Simulation summary

Calculations on Ag1 Ba1 C2 O6 (space group C2/c, No. 15) with r2SCAN yield a unit cell volume (40 atoms) of 517.2 Å³.
Calculations on Ba2Pt5Au5 (space group Pmmm) with r2SCAN yield a unit cell volume (12 atoms) of 247.3 Å³.
With r2SCAN, we obtain for Al6 As5 B1 P2 (space group Imm2, No. 44) a unit cell volume (Z = 2) of 582.7 Å³.
With PBEsol, we obtain for Be1 Mg2 Te3 (space group Cmc2_1, No. 36) a unit cell volume of 700.4 Å³ and a number of atoms in the cell of 24.
Calculations on O4 Si1 Sn1 (space group Cmmm, No. 65) with BLYP yield a unit cell volume of 125.9 Å³, a number of formula units Z of 2 and a volume per atom of 10.49 Å³.
Calculations on Ge1 Ni2 Si1 (space group Pmc2_1, No. 26) with PBEsol yield a unit cell volume of 99.61 Å³, a number of formula units Z of 2 and a volume per atom of 12.45 Å³.
Calculations on chalcopyrite magnesium silicon nitride (space group I-42d, No. 122) with MACE-MPA-0 (machine-learned potential) yield a unit cell volume (16 atoms) of 173.1 Å³.
With MACE-MPA-0 (machine-learned potential), we obtain for Al2 Ga2 S2 Se3 (space group Cm, No. 8) a unit cell volume of 385.6 Å³ and a number of atoms in the cell of 18.
With r2SCAN, we obtain for Ga2 Pd2 U1 (space group I4/mmm, No. 139) a unit cell volume (Z = 2) of 185.2 Å³ and a volume per atom of 18.52 Å³.
Calculations on CaRhCl6 (space group R-3m) with r2SCAN yield a unit cell volume (hexagonal axes) of 739.0 Å³ and a number of atoms in the cell of 24.
Calculations on Cu4 Na1 Sb2 (space group R-3m, No. 166) with r2SCAN yield a unit cell volume (hexagonal axes, Z = 3) of 395.9 Å³ and a volume per atom of 18.85 Å³.
With r2SCAN, we obtain for As1 Ba1 Tl1 (space group P3m1, No. 156) a unit cell volume of 101.4 Å³ and a number of atoms in the cell of 3.
With r2SCAN+rVV10, we obtain for Br4 Cd1 Rb2 (space group P2_1/m, No. 11) a unit cell volume (Z = 2) of 511.6 Å³ and a volume per atom of 36.54 Å³.
Calculations on NaTh2Ga2Ge2N2 (space group P-3m1) with r2SCAN yield a unit cell volume of 382.9 Å³ and a number of formula units Z of 2.
With LDA, we obtain for Hf1 Te6 Ti1 Zr1 (space group P312, No. 149) a unit cell volume (Z = 1) of 240.8 Å³.
Calculations on Au1 Cs1 S2 (space group P4/mbm, No. 127) with HSE06 yield a unit cell volume (8 atoms) of 240.3 Å³ and a volume per atom of 30.03 Å³.
With PET-OMAD-S (machine-learned potential), we obtain for Ge2 N4 Si1 (space group P2_1/m, No. 11) a unit cell volume of 164.0 Å³, a number of formula units Z of 2 and a volume per atom of 11.71 Å³.
With r2SCAN, we obtain for Ta3Ru (space group Pm-3n) a unit cell volume of 135.4 Å³ and a number of atoms in the cell of 8.
With SevenNet-l3i5 (machine-learned potential), we obtain for Mo5 Ti1 (space group Cmmm, No. 65) a unit cell volume (12 atoms) of 190.3 Å³.
With r2SCAN+rVV10, we obtain for Ag2 S4 Si1 Tl2 (space group Fddd, No. 70) a unit cell volume of 1688 Å³ and a number of atoms in the cell of 72.
Calculations on Cd1 Hg1 Te2 (space group P-4m2, No. 115) with PBEsol yield a unit cell volume (4 atoms) of 137.7 Å³ and a volume per atom of 34.43 Å³.
With OFR2, we obtain for Ba3Pt2AuAs3 (space group R32) a unit cell volume (hexagonal axes) of 698.0 Å³ and a number of atoms in the cell of 27.
Calculations on L12 LaTl3 (space group Pm-3m, No. 221) with r2SCAN yield a unit cell volume (4 atoms) of 115.0 Å³.
Calculations on Na2 S3 Sb2 Se1 (space group Pm, No. 6) with PBEsol yield a unit cell volume of 184.5 Å³ and a number of formula units Z of 1.